{"formula": "Y2Ni2Rh5Zn", "sg": "P4/mbm, No. 127", "xc": "DFT-r2SCAN", "unit-cell volume (20 atoms) [Å³]": 311.4, "volume per atom [Å³]": 15.57}
{"formula": "RuPd5", "sg": "P-62m, No. 189", "xc": "DFT-PBEsol", "unit-cell volume (6 atoms) [Å³]": 86.17, "volume per atom [Å³]": 14.36}
{"formula": "MgH4As2O8", "sg": "P-1, No. 2", "xc": "SevenNet-0 (machine-learned potential)", "conventional cell volume (30 atoms) [Å³]": 376.6}
{"formula": "HfSe2", "sg": "P2_1/c, No. 14", "xc": "DFT-r2SCAN", "cell volume [Å³]": 279.8, "number of atoms in the cell": 12}
{"formula": "Fe5Al6", "sg": "Immm, No. 71", "xc": "EAM (force field)", "unit cell volume [Å³]": 322.9, "number of atoms in the cell": 22}
{"formula": "RuCu2Al", "sg": "Fm-3m, No. 225", "xc": "PW91", "unit cell volume [Å³]": 209.2, "number of formula units Z": 4, "volume per atom [Å³]": 13.08}
{"formula": "VSeTe", "sg": "P-3m1, No. 164", "xc": "rev-vdW-DF2", "unit-cell volume [Å³]": 136.6, "number of atoms in the cell": 6}
{"formula": "TmNiSn", "sg": "Pnma", "xc": "r2SCAN+rVV10", "conventional cell volume (Z = 4) [Å³]": 230.5}
{"formula": "Co2CuAl3", "sg": "P3m1, No. 156", "xc": "SevenNet-0 (machine-learned potential)", "volume of the unit cell [Å³]": 81.18, "number of formula units Z": 1, "volume per atom [Å³]": 13.53}
{"formula": "PtSeS", "sg": "P3m1, No. 156", "xc": "r2SCAN+rVV10", "unit-cell volume [Å³]": 59.46, "number of formula units Z": 1}
{"formula": "YScGe", "sg": "I4/mmm, No. 139", "xc": "DFT-PBEsol", "volume of the unit cell [Å³]": 269.6, "number of formula units Z": 4}
{"formula": "LiMnCl3", "sg": "R-3", "xc": "DFT-r2SCAN", "unit-cell volume (hexagonal axes) [Å³]": 615.6, "number of formula units Z": 6}